Task: estimate the PBEsol result for MgAg2SiTe4 in I-42m (remark: doubtful).
Answer: static dielectric constant 11.9

Q: What does r2SCAN and r2SCAN+rVV10 give for MgGaAlTeSe3 in P1?
A: The static dielectric constant is 8.6.